DFT results

SnCs3F5 in Pm, metal: Ca by r2SCAN meta-GGA -> cathodic limit vs. Ca 2.58 V, Ca capacity of the first reduction step 88 mAh/g